Crystal & Space group & Case & Functional & Remark & Result & measured \\
\hline
YMg4Pd (201) & Pmma & - & r2SCAN meta-GGA & - & surface energy 1.0 J m⁻² & - \\
TlHg5Cl11 & C2/m & Cl diffusion via vacancies, ion charge: -1, path: the easiest & HSE06 on a learned potential's paths & - & activation energy for migration 0.80 eV & - \\
scheelite-type sodium pertechnetate & I41/a & - & r2SCAN meta-GGA & - & highest lattice vibrational frequency 966 cm⁻¹; ωLO,max at Γ 966 cm⁻¹; DOS-weighted average phonon frequency ωav 366 cm⁻¹; Debye temperature from the mean phonon frequency 702 K; maximum phonon gap width Δω_max 480 cm⁻¹; ZPVE 68.0 meV/atom & - \\
C14H8O4 & P21/c & - & r²SCAN+rVV10 shifted to the HSE06 gap & - & 589 nm refractive index along an indicatrix axis inclined at 43° to a 1.95; refractive index for 589 nm light polarised parallel to the b-axis 2.08; index of refraction at 589 nm for light polarized 39° from the c-axis 2.61 & - \\
Mn3Si & P63/mmc & spins parallel & DFT (PBEsol) & - & average DOS within approximately ±0.2 eV of the Fermi level 1.394 states/eV per atom; spin polarization P close to the Fermi level 43.29 %; maximum local spin moment 1.249 μB & Mn3Si (Heusler type, Fm-3m): ordered moment = 2 μB (for Mn, Mn I site, approximate) \\
Ca2Ni12Si7 & P-6 & - & r2SCAN meta-GGA & - & CIELAB lightness 77; CIELAB a* -1; b* 4; C* (CIELAB color) 4 & - \\
Mg4P6ON12 & I-43m & holes in the valence band & HSE06 + SOC & - & Seebeck coefficient at 600 K and a carrier concentration of 1e+18 cm⁻³ 831 μV K⁻¹; Seebeck coefficient at 600 K and a carrier concentration of 1e+19 cm⁻³ 633 μV K⁻¹; Seebeck coefficient at 600 K and a carrier concentration of 1e+20 cm⁻³ 434 μV K⁻¹; Seebeck coefficient at 600 K and a carrier concentration of 1e+21 cm⁻³ 235 μV K⁻¹ & - \\
MgPd6Pt2 & P42/mnm & - & r2SCAN meta-GGA & - & cell volume per atom 15 A^3/atom & - \\
YP5 (yttrium pentaphosphide) & P21/m & - & HSE06 + SOC & - & intrinsic thermopower at 600 K with a scattering rate proportional to the density of states -382 μV K⁻¹; intrinsic thermopower at 900 K with a scattering rate proportional to the density of states -339 μV K⁻¹ & - \\
La3YAl8 & R3m & - & r2SCAN meta-GGA & - & unscreened Drude plasma energy 3.03 eV; minimum principal-axis bare plasma energy ħω_p,min 2.93 eV; lowest bulk plasmon energy 13.32 eV; LSPR quality factor −ε′/ε″ (λ = 633 nm) 0.08; fraction of incident sunlight absorbed by an opaque specimen 37 %; T_vis of a 10 nm film 17 % & - \\
Ca2Cu4GaGe3 & P-4m2 & - & r2SCAN meta-GGA & - & R at λ = 450 nm 35 %; R at λ = 550 nm 63 %; R at λ = 633 nm 66 %; R at λ = 650 nm 66 % & - \\
YSn2N3 & P-3m1 & - & vdW-DF2 & - & wavenumber of the lowest-lying optical phonon at the Brillouin zone centre (negative if imaginary) -450.4 cm⁻¹ & - \\
IOF3 (iodosyl trifluoride) & P212121 & conduction electrons & r²SCAN + SOC & - & Seebeck coefficient at 300 K and a carrier concentration of 1e+18 cm⁻³ -476 μV K⁻¹; Seebeck coefficient at 300 K and a carrier concentration of 1e+19 cm⁻³ -281 μV K⁻¹; Seebeck coefficient at 300 K and a carrier concentration of 1e+20 cm⁻³ -113 μV K⁻¹ & - \\
AlTeS3 & P21/c & - & HSE06 hybrid DFT & - & theoretical band gap Eg 0.8 eV & - \\
CdGa4ON4 & R3m & temperature: 300 & Boltzmann equation in r²SCAN & - & average κL (r2SCAN, 300 K) 50.7 W m-1 K-1; minimum over directions of the lattice thermal conductivity κl at 300 K from r2SCAN Boltzmann transport 17.67 W m-1 K-1; anisotropy factor κ_lat(max)/κ_lat(min) at T = 300 K from the BTE with the r2SCAN meta-GGA 3.80; ⟨Γ/ω⟩ (phonon BTE, r2SCAN, 300 K) 0.36 %; proportion of κL due to wave-like phonon tunnelling at 300 K (Boltzmann equation, r2SCAN) 0.18 % & - \\
MnFeNi4Ga2 & P4/mmm & uniaxial [001] strain of +2% & r2SCAN meta-GGA & - & a 3.775 angstrom; c-axis lattice parameter 6.650 angstrom; ρ 8.499 g/cm^3; average distance from each atom to its closest neighbor 2.502 angstrom; shortest Mn–neighbor distance in the first coordination shell 2.542 angstrom; longest Mn bond length in the first coordination shell 2.669 angstrom & - \\
berlinite (aluminium phosphate) & P3121 & Be atom occupying an Al lattice site (Be_{Al}) & r²SCAN with HSE06 band edges & further charges may be stable & number of unpaired electrons in the 0 charge state 1; number of unpaired electrons in the -1 charge state 0.00 & - \\
MgCuSb & P63/mmc & - & r2SCAN meta-GGA & - & theoretical band gap in the presence of spin-orbit coupling 0.00 eV & - \\
Na2ZnGeO4 & Pc & T/K = 600 & r2SCAN meta-GGA & - & lattice thermal conductivity κL 3.2 W m-1 K-1; κ_lat without phonon-isotope scattering 3.2 W m-1 K-1; lattice thermal conductivity at a crystallite size of 100 nm 2.6 W m-1 K-1; lattice contribution to the thermal diffusivity 1.1 mm²/s; volumetric specific heat at constant volume 2.92 MJ/(m³ K); heat-capacity-weighted anharmonic linewidth (% of frequency) 5.2 & - \\
HfNiPt & P4/nmm & - & r2SCAN meta-GGA & - & Hf 5d orbital occupancy per atom 2.9; occupied Hf 5d band centre relative to EF -3.15 eV; Ni 3d orbital occupancy per atom 8.9; occupied Ni 3d band centre relative to EF -1.71 eV; Pt 5d orbital occupancy per atom 8.9; occupied Pt 5d band centre relative to EF -4.45 eV & - \\
YScCu5Be2Al3 & C2 & - & r2SCAN meta-GGA & - & average formation energy E_f for a vacancy set 1.69 eV & - \\
Sr2Zn2AsP2 & C2/m & - & r2SCAN meta-GGA & - & elastic constant C44 47.7 GPa; elastic constant C55 42.0 GPa; elastic constant C66 33.2 GPa; elastic constant C15 -6.1 GPa; elastic constant C25 3.4 GPa; elastic constant C35 -5.7 GPa & - \\
Sn4Sb2TeSe & Fmm2 & - & r²SCAN+rVV10 & - & ε2^inter(0.5 eV) 54; ε2^inter(0.75 eV) 38; ε2^inter(1 eV) 35; ε2^inter(1.25 eV) 61; ε2^inter(1.5 eV) 54; ε2^inter(2 eV) 30 & - \\
V6WMo & P4/mmm & - & r2SCAN meta-GGA & - & ρ 8.72 g/cm^3 & - \\
Mg4IrCu2 & R-3m & - & r2SCAN meta-GGA & - & hyperbolic bandwidth 0.00 eV; avg. Im ε_inter for λ from 800 to 2500 nm 30 & - \\
Cs2La2CeS6 & C2/m & - & r²SCAN+rVV10 & - & energy above hull (E_hull) 42 meV/atom; cohesive energy 5.12 eV per atom; ρ 3.88 g/cm^3 & - \\
KBa3Sn5SbO16 & P21/m & - & r2SCAN meta-GGA & - & magnetic moment 0.0 μB per atom & - \\
CuAu2F8 & P21/c & T/K = 300 & r2SCAN meta-GGA & - & lattice thermal conductivity along the a axis within a single 100 nm grain 2.6 W m-1 K-1; intragrain lattice thermal conductivity along b for a grain size of 100 nm 1.4 W m-1 K-1; lattice thermal conductivity along the c axis within a single 100 nm grain 1.6 W m-1 K-1 & - \\
LiAlGe & F-43m & B atom occupying a Ge lattice site (B_{Ge}) & HSE06 hybrid DFT & - & (0/−) CTL above the VBM 0.02 eV; (0/−) CTL below the CBM 0.40 eV & - \\
Sr2Fe2BiAsN & Cm & - & PBEsol+DMFT & - & largest long-lived d-shell local moment in the paramagnetic state 0.957 μB; maximum instantaneous local moment of a d shell 2.067 μB; quasiparticle mass enhancement factor m*/mb 1.943 & - \\
Ag5Au4Zn2 & P2/m & - & r2SCAN meta-GGA & - & zz component of the Zn electric-field-gradient tensor in its principal axis system -2.66 ×10²¹ V/m²; (Vxx − Vyy)/Vzz at the Zn site 0.94; abs(CQ) for Zn 7.84 MHz; highest ν_NQR(Zn) 2.09 MHz & - \\
Sc3CoIr2 & P-3m1 & - & r2SCAN meta-GGA & - & elastic constant C11 252 GPa; elastic constant C12 102 GPa; elastic constant C13 98.8 GPa; elastic constant C33 253 GPa; elastic constant C44 71.4 GPa; elastic constant C14 -4.2 GPa & - \\